[r²SCAN+rVV10] orthorhombic Sr3Sn2O7(100)/tetragonal SrS2(112) interface: interface separation energy = 0.76 J/m^2, shortest interatomic distance across the interface = 2.46 angstrom, dipole potential step across the interface = -1.50 eV
[r²SCAN+rVV10] cubic V3Sb(110)/face-centered cubic Al(110) interface: interface separation energy = 4.55 J/m^2, shortest interatomic distance across the interface = 2.47 angstrom, contact potential difference Φ(V3Sb) − Φ(Al) = -0.351 eV
[r²SCAN+rVV10] orthorhombic GeS(100)/hexagonal SrCuAs(0001) interface: interface separation energy = 0.81 J/m^2, shortest interatomic distance across the interface = 3.17 angstrom, dipole potential step across the interface = 1.63 eV
[r²SCAN+rVV10] bct In(101)/orthorhombic AgCu2PS4(010) interface (remark: this method failed a lab check: work of separation): interface separation energy = 0.45 J/m^2
[r²SCAN+rVV10] tetragonal TiAlN2(001) [rock salt (100)]/tetragonal YSi2(001) interface: interface separation energy = 1.90 J/m^2, shortest interatomic distance across the interface = 1.96 angstrom, contact potential difference Φ(TiAlN2) − Φ(YSi2) = -2.86 eV
[r²SCAN+rVV10] Bi(0001) deposited on NiSi2(111): work of interfacial separation per unit area = 0.67 J/m^2, contact angle = 0 °, equilibrium interface separation deq = 2.56 angstrom
[r²SCAN+rVV10] CaCu5-type YCo5(11-21)/cubic HfPdSn(100) interface (remark: this method failed a lab check: work of separation): interface separation energy = 3.46 J/m^2
[r²SCAN+rVV10] Fm-3m Al(100) on Fm-3m CoO(100) (remark: this method failed a lab check: work of separation): interface separation energy = 1.40 J/m^2